Computed values

We ran DFT-r2SCAN on monoclinic SnSc4O in C2/c and found that its colour CIELAB (L*) is 74, its colour CIELAB (a*) is 1, its colour CIELAB (b*) is 1 and its colour CIELAB (C*) is 1.